DFT results

[PBEsol+SOC] rhombohedral SmInTeSe (space group R3m): magnetic moment = 1.4 μB per atom
[optPBE-vdW] trigonal Ti3NbZn8 (space group P3m1): magnetic moment = 0.3 μB per atom